AlN4Sc3 [C2/m, No. 12] | DFT (PBEsol) | cell volume V 168.4 Å³ | number of formula units Z 2
AlAu2Ti [P4/mmm, No. 123] | HSE06 hybrid DFT | cell volume 66.19 Å³ | number of formula units Z 1